With SCAN+rVV10, we obtain for Li4TeSeS4 (C2/m) a unit cell volume of 375.4 Å³ and a number of atoms in the cell of 20.

Calculations on Cd$_{2}$CuCsTe$_{3}$ (Ama2) with r2SCAN+rVV10 yield a volume of the unit cell (Z = 4) of 954.8 Å³ and a volume per atom of 34.10 Å³.

With PBEsol, we obtain for Sn$_{3}$GaCo$_{4}$ (Pmmm) a cell volume V of 113.1 Å³ and a number of atoms in the cell of 8.

With PBEsol, we obtain for HfSrSb$_{2}$ (R-3m) a unit cell volume (hexagonal axes) of 346.5 Å³ and a number of formula units Z of 3.

With PBEsol, we obtain for Cu$_{6}$WTi$_{2}$ (P6/mmm) a cell volume V (Z = 1) of 114.6 Å³.

Calculations on TaCuSe$_{2}$ (P6$_{3}$mc) with r2SCAN yield a unit cell volume of 149.3 Å³ and a number of atoms in the cell of 8.

With MACE-MPA-0 (machine-learned potential), we obtain for Ga$_{4}$ZnCdO$_{8}$ (F-43m) a cell volume V of 635.9 Å³ and a number of formula units Z of 4.

With r2SCAN, we obtain for Hg4SSe2Te (R3m) a unit-cell volume (hexagonal axes) of 724.6 Å³ and a number of atoms in the cell of 24.

With r2SCAN, we obtain for Cu$_{3}$V$_{5}$Nb$_{2}$ (Pmma) a unit cell volume (80 atoms) of 1114 Å³.

Calculations on NiIr$_{2}$ (P-3m1) with LDA yield a unit cell volume (Z = 1) of 38.58 Å³ and a volume per atom of 12.86 Å³.

Calculations on Zn$_{2}$ScSbSO$_{5}$ (P1) with r2SCAN yield a unit-cell volume of 124.6 Å³, a number of atoms in the cell of 10 and a volume per atom of 12.46 Å³.

With PET-OMat-S (machine-learned potential), we obtain for MgTe (P42/mnm) a cell volume V (Z = 4) of 288.7 Å³.